DFT results

r2SCAN gives Pd2Sc7TeSe (Imm2) a volume of the conventional unit cell (Z = 2) of 475.4 Å³ and a volume per atom of 21.61 Å³.